First-principles data

[r2SCAN] tetragonal Al2CFe4 (space group No. 141): cell volume = 317.0 Å³, number of atoms in the cell = 28, volume per atom = 11.32 Å³
[optB86b-vdW] cubic F32Ge7Zr (space group No. 217): cell volume = 1256 Å³, number of atoms in the cell = 80